First-principles data

Formula	Space group	Theory	Result
orthorhombic SnHgMgS4	Imma	DFT-HSE06	computed least direct gap 1.40 eV; computed band gap with spin-orbit coupling 1.39 eV; computed least direct gap with spin-orbit coupling 1.39 eV
LaAlTe3	C2/m	DFT-HSE06	computed least direct gap 1.48 eV; computed band gap with spin-orbit coupling 1.21 eV; computed least direct gap with spin-orbit coupling 1.21 eV
tetragonal YPS4	I41/acd	DFT-HSE06	computed least direct gap 3.23 eV; computed band gap with spin-orbit coupling 3.20 eV
monoclinic K6H3ClF2	C2/m	DFT-HSE06	computed least direct gap 4.94 eV; computed band gap with spin-orbit coupling 4.64 eV
Tutton's salt Tl2Co(SO4)2·6H2O	-	DFT-HSE06	computed least direct gap 5.05 eV; computed band gap with spin-orbit coupling 5.04 eV
orthorhombic ordered KBr0.25Cl0.75	Cmmm	DFT-HSE06	computed least direct gap 6.09 eV; computed band gap with spin-orbit coupling 5.99 eV
Tl2GeAs2S6	P-3	DFT-HSE06	computed least direct gap 1.47 eV; computed band gap with spin-orbit coupling 1.30 eV; computed least direct gap with spin-orbit coupling 1.45 eV
K2Mg3H8	C2/m	DFT-HSE06	computed least direct gap 4.75 eV; computed band gap with spin-orbit coupling 4.41 eV